Formula; Symmetry; Method; Formation energy [eV per atom]
TaTi4Pt3; Cmmm, No. 65; PBEsol; -0.67
LiTi3O6; Cm, No. 8; r2SCAN; -3.16
MnAg2Au9; P4/mmm, No. 123; r2SCAN; -0.11
ordered Al2S2Te0.5Se0.5; Imm2, No. 44; LDA; -0.99
Ag2BeSnSe4; I-42m, No. 121; r2SCAN+rVV10; -0.40
Ti4ZrC4; I4/m, No. 87; HSE06; -0.97
K4VS4; P4_2/nmc, No. 137; r2SCAN+rVV10; -1.36
trirutile NiTa2O6; -; PBEsol; -2.43